formula; space group; case; theory; remark; result
V(BF4)2; C2/c; -; HSE06; -; calculated bandgap 5.28 eV
CaFe2F10 (calcium iron fluoride); Pc; -; r²SCAN+U shifted to the HSE06 gap; -; "E_onset (direct absorption, α = 1/μm) 3.11 eV; calculated offset of the absorption onset above the band gap 0.20 eV; E_onset (direct absorption, α = 10/μm) 4.48 eV; direct absorption coefficient at 589 nm 0.00 per μm; maximum theoretical PV efficiency for a 0.5-micrometer-thick absorber (direct absorption only) 2.1 %"
Ba15CdPt8O24 (barium cadmium platinum oxide); Pm; -; r²SCAN; -; "density ρ 8.17 g/cm³; energy above the convex hull of competing phases 32 meV atom⁻¹; crystal binding energy relative to isolated atoms 5.12 eV atom⁻¹"
BaZnOTe; P63mc; -; r²SCAN+rVV10 and r²SCAN; signs depend on the cell's orientation; "piezoelectric tensor component e15 -0.12 C/m²; piezoelectric tensor component e31 -0.18 C/m²; piezoelectric tensor component e33 0.33 C/m²"
diamond-cubic Ge; Fd-3m; As on Ge's site next to B on Ge's site; HSE06; -; magnetic moment (q = 0) 0 μ_B
Ti2Fe2CoPtAl2; P-4m2; -; r²SCAN; -; "electronic density of states N(EF) with SO coupling 0.34 per eV per atom; E_coh (SOC) 5.03 eV atom⁻¹"
Sc3SbGa4O12; P2; -; MACE-MPA-0+D3(BJ) (machine-learned potential); doubtful: the cell and its end members may not have kept one structure; enthalpy of mixing ΔH_mix from the Pcca end members ScGaO3 and SbGaO3 9.862 meV atom⁻¹
VNi2Zn; P4/mmm; -; HSE06; -; lowest zone-centre optic mode frequency (negative when imaginary) 144.5 1/cm
In5Sb3Te3; Pmm2; -; PET-MAD-S 1.6 (machine-learned potential); -; bulk modulus B 28 GPa
Ba4Ga4SnSe12 (barium gallium tin selenide); P-421c; -; PBE; -; formation energy -1.19 eV atom⁻¹
74ZnO·26GeO2 glass; -; -; r²SCAN+rVV10; "a learned potential made the glass; this method failed its lab check; its conductivities tend to be low"; κAF at 600 K 0.789 W/m-K
rhombohedral KYS2(0001)/zircon-type YVO4(100) junction; -; -; r²SCAN+rVV10; -; "ideal work of separation (W_sep) 0.27 J/m2; minimum interfacial distance 2.76 angstrom; dipole potential step across the interface -2.18 eV"